Computed values

Crystal	Symmetry	Functional	Result
RuO2	P42/mnm	LAK	volume of the unit cell (6 atoms) 64.83 Å³; volume per atom 10.80 Å³
wurtzite-derived Mg2SbN3	-	r²SCAN	unit-cell volume 323.8 Å³; number of formula units Z 4
Ga3AlN4	Cm	r²SCAN	cell volume V (16 atoms) 178.1 Å³; volume per atom 11.13 Å³
MgSn2O5	Cmcm	GGA-PBE	volume of the conventional unit cell (32 atoms) 432.2 Å³
Nb5B2P	I4/mcm	r²SCAN	cell volume V (Z = 4) 449.9 Å³
ZnSnSbBi	R3m	GGA-PBE	cell volume V (hexagonal axes, Z = 3) 339.4 Å³
HfZrN2	R-3m	r²SCAN	volume of the unit cell (hexagonal axes, 12 atoms) 142.1 Å³
antifluorite sodium oxide	-	GGA-PBEsol	conventional cell volume 169.0 Å³; number of atoms in the cell 12; volume per atom 14.08 Å³
Nb6MgPd3	Amm2	HSE	volume of the unit cell 339.4 Å³; number of atoms in the cell 20
HfZr3O8	I-42m	r²SCAN	conventional cell volume 270.0 Å³; number of formula units Z 2
Sc2In3AlN6	Fmmm	SevenNet-l3i5 (machine-learned potential)	volume of the unit cell 1144 Å³; number of formula units Z 8
Rb5CuAs2	R-3m	r²SCAN	unit-cell volume (hexagonal axes, 24 atoms) 833.4 Å³; volume per atom 34.73 Å³
Ba2Zr2N3F3	P4mm	PET-OMAD-S (machine-learned potential)	cell volume V (10 atoms) 163.9 Å³
CaCd2Zn	Cmcm	r²SCAN	unit cell volume 359.0 Å³; number of atoms in the cell 16
CsCl-type ruthenium monosilicide	-	DFT-LDA	cell volume V 24.44 Å³; number of formula units Z 1; volume per atom 12.22 Å³
Cu8O8(NO3)	Fmm2	r²SCAN	unit-cell volume (80 atoms) 840.0 Å³; volume per atom 10.50 Å³
rocksalt gallium nitride	-	PET-MAD-S 1.6+D3(BJ) (machine-learned potential)	volume of the conventional unit cell (Z = 4) 74.37 Å³
Rh5NiCu4	P3m1	HSEsol	cell volume (10 atoms) 124.2 Å³
cubic strontium fluoride	-	PET-OMAD-S (machine-learned potential)	volume of the conventional unit cell (Z = 4) 190.8 Å³
Tl-2212 (Tl-2212)	-	r2SCAN+rVV10	unit cell volume 436.5 Å³; number of atoms in the cell 30
Ti3Sb	Pm-3n	PET-OMat-S (machine-learned potential)	cell volume 142.0 Å³; number of formula units Z 2; volume per atom 17.75 Å³
SiGe3C6	Cm	GFN1-xTB (tight binding)	unit cell volume 220.7 Å³; number of formula units Z 2
Gd3InN	Pm-3m	r2SCAN+rVV10	unit cell volume (Z = 1) 114.5 Å³
Bi2GeO5	Cmc2_1	r²SCAN	unit cell volume 469.1 Å³; number of formula units Z 4; volume per atom 14.66 Å³
SrGeF6 (strontium hexafluorogermanate)	R-3	r²SCAN	conventional cell volume (hexagonal axes, Z = 3) 293.8 Å³
La3RuBr3	I4132	r2SCAN+rVV10	cell volume 1753 Å³; number of atoms in the cell 56
cubic lithium bismuthide	-	PBE+D3(BJ)	volume of the unit cell 282.5 Å³; number of formula units Z 4; volume per atom 17.65 Å³
VSbO5	Pnma	r2SCAN+U	unit cell volume (Z = 4) 390.6 Å³
Ta3Mo3C	Fd-3m	r²SCAN	unit-cell volume (112 atoms) 1718 Å³
PbGeO3	Pmmn	DFT-LDA	unit cell volume (Z = 2) 130.5 Å³; volume per atom 13.05 Å³
TaNb2Ru3Ni3Cu3	P-1	r2SCAN+rVV10	volume of the conventional unit cell 156.9 Å³; number of atoms in the cell 12; volume per atom 13.07 Å³
AgV4S8	Cm	r²SCAN	cell volume V 498.7 Å³; number of atoms in the cell 26